DFT results

HSE06 with spin–orbit coupling predicts that n-type carriers in Cs2GeSe4 (space group C2/m) has a peak τ-scaled power factor σS²/τ at 300 K of 12 ×10¹⁰ W/(m K² s), a peak τ-scaled power factor σS²/τ at 600 K of 17 ×10¹⁰ W/(m K² s) and a peak τ-scaled power factor σS²/τ at 900 K of 20 ×10¹⁰ W/(m K² s).
r2SCAN+rVV10 gives BaAu2GeTe4 (space group I222) a calculated Eg^SOC of 0.00 eV.
the study of a defect (r2SCAN, along one configuration coordinate) gives a B atom occupying a Si lattice site in LTA-type zeolite silica a full width at half height of the defect luminescence band at 300 K of 0.97 eV and a Huang-Rhys factor of the defect of 14.8.
GGA-PBEsol predicts that CaYS2 (space group P6_3/mmc) has an atomic volume of 21.3 Å³ per atom.
HSE predicts that Al2TeO6 (space group P-31m) has a unit-cell edge length a of 4.752 Å, a cell parameter along the c axis of 4.227 Å, a crystallographic density Dx of 5.577 g cm⁻³, a mean NN distance of 1.890 Å, a minimum first-shell distance around Al of 1.886 Å and a first-shell Al bond distance (max.) of 1.886 Å.
r²SCAN gives Cs2KCo(CN)6 (space group P2_1/c) an electric field gradient Vzz at Cs of -3.09 ×10²¹ V/m², a Cs-site field-gradient asymmetry parameter of 0.62, a magnitude of CQ(Cs) of 0.256 MHz, a highest-frequency Cs NQR line of 0.053 MHz, an electric field gradient Vzz at K of 0.47 ×10²¹ V/m² and a K-site field-gradient asymmetry parameter of 0.96.
r²SCAN predicts that Sr2Ca6RhAu (space group Fm-3m) has a B0 of 26 GPa.
HSE gives orthorhombic calcium hydride a calculated smallest valence-to-conduction band separation at the same k-point of 4.87 eV and a calculated Eg^SOC of 4.06 eV.
r²SCAN gives Na2SrMg(PO4)2 (space group C2/c) an rms displacement of O along the a axis at 298 K of 0.108 Å, a u_rms(O) along b at 298 K of 0.101 Å and an rms thermal displacement of O atoms parallel to c at 298 K of 0.097 Å.
SevenNet-l3i5 (machine-learned potential) gives Ir7Co (space group Fm-3m) (remark: without LO-TO splitting) a highest optical phonon frequency at Γ of 187 1/cm.
r²SCAN predicts that Ti7Zn (space group I4/mmm) has an electric field gradient Vzz at Zn of 1.93 ×10²¹ V/m², a Zn-site field-gradient asymmetry parameter of 0.16, a magnitude of CQ(Zn) of 5.70 MHz and a highest-frequency Zn NQR line of 1.70 MHz.
r2SCAN+rVV10 gives L12 Fe3Pt a crystal cohesive energy of 5.37 eV atom⁻¹.